Computed values

compound, space group, system, experiment, theory, remark, result
HoAl2, Fd-3m, -, -, r2SCAN, -, L* (CIELAB colour) 84; CIELAB a* -3; b* coordinate in CIELAB colour space 5; C* (CIELAB color) 6
film of InP(110) [F-43m] on B(11-20) [R-3m], -, -, -, r2SCAN+rVV10, -, interface separation energy 2.13 J m⁻²; shortest distance across the interface 1.92 angstrom; interfacial dipole 0.452 eV
α-MnTe, -, -, "longitudinal speed of sound 3.42 km/s (hexagonal, 82 K, in 40 kOe magnetic field), transverse speed of sound 1.73 km/s (hexagonal, 321 K, in 40 kOe magnetic field), Debye temperature 160 K (hexagonal)", r2SCAN+rVV10, -, B/G ratio 2.10; compressional wave velocity 3.82 km/s; transverse sound velocity 2.06 km/s; mean sound speed 2.30 km/s; T_Debye 238 K; minimum lattice thermal conductivity κ_min 0.53 W/m-K
SnAu2Sb, Imma, -, -, LDA, "doubtful: the k-mesh, or the interpolation on it, may be too coarse", N(E) within ~0.4 eV of E_F 0.434 states/eV per atom
ZnPt8Ni2, C2/m, -, -, r2SCAN, -, atomic volume 14.4 Å^3/atom
Bi4Pd3CaSr2, P-4m2, -, -, r2SCAN+rVV10, -, electric field gradient V_zz at Sr 2.91 ×10²¹ V/m²; strontium electric field gradient (EFG) asymmetry parameter 0.22; magnitude of C_Q(Sr) 21.4 MHz; Sr NQR frequency ν_NQR (highest line) 3.56 MHz; electric field gradient V_zz at Ca -0.22 ×10²¹ V/m²; calcium electric field gradient (EFG) asymmetry parameter 0.00
Cs8Ga11, R-3c, -, -, r2SCAN, -, number of interstitial electrons per formula unit 0.31
AlYSr2Te5, Cmc21, "substitutional zirconium impurity at the yttrium site, in the growth that favours it most", -, r2SCAN+rVV10 with HSE06 band edges, further charges may be stable, E_form (E_F at midgap) 0.22 eV
Mg3As2, Ia-3, substitutional copper impurity at the magnesium site, -, r2SCAN with HSE06 band edges, further charges may be stable, zero-phonon transition energy for electron capture by the q = 0 defect 1.25 eV; relaxation energy for electron capture in charge state 0 0.20 eV; average vibrational quantum for electron capture by a centre of charge 0 32 meV; lower limit on the Huang–Rhys factor for electron capture by a center of charge 0 6.5; classical barrier for nonradiative electron capture in the 0 charge state 1.34 eV; luminescence band maximum for radiative capture of an electron by the defect with charge 0 1.05 eV
ZnAg3Na3Cl8, R-3m, -, -, r2SCAN with spin–orbit coupling, -, SOC-induced valence-band spin splitting 0.00 meV; linear spin-splitting coefficient for holes 0.00 eV Å; conduction-band spin splitting 0.00 meV; conduction-band spin-splitting constant α 0.00 eV Å
ZnPt2RhSc4, R-3m, -, -, r2SCAN, -, single-crystal elastic constant C11 203 GPa; single-crystal elastic constant C12 99.1 GPa; single-crystal elastic constant C13 93.0 GPa; single-crystal elastic constant C33 203 GPa; single-crystal elastic constant C44 51.0 GPa; single-crystal elastic constant C14 -4.6 GPa
MgNiPdF6, P42nm, -, -, r2SCAN+U, -, m*_DOS (electrons) 12 m₀; N_c at 300 K 1.1e+21 cm⁻³; energy offset of the next same-spin conduction band 0.00 eV; m_h* 3.2 m₀; density-of-states mass m_d* for holes 9.2 m₀; 300 K effective density of valence-band states N_V 7.1e+20 cm⁻³
2H-WS2, P63/mmc, substitutional fluorine impurity at the sulfur site, -, DD-RSH-CAM, -, emission linewidth at 300 K for electron capture by the +1 charge state 0.39 eV
MoNb5, P4/mmm, -, -, OFR2, -, calculated E_gap 0.00 eV
film of Co2MnSi(211) [Fm-3m] on As2Te3(100) [C2/m], -, -, -, r2SCAN+rVV10, -, shortest distance across the interface 2.24 angstrom; interfacial dipole -0.304 eV
Ba2K4GeP4, Cc, -, -, r2SCAN+rVV10, -, m_h* at 20° from [101] 1.7 m₀; m_h* at 5° from [10−1] 4.2 m₀; b-axis hole effective mass 4.6 m₀